DFT results

| formula | symmetry | theory | remark | energy of mixing from RbCdIrCl6 and RbCdIrBr6 in the P312 structure [meV/atom] |
|---|---|---|---|---|
| RbCdIrBrCl5 | P1 | LAK | doubtful: it includes the strain energy of another functional's geometry | -1.144 |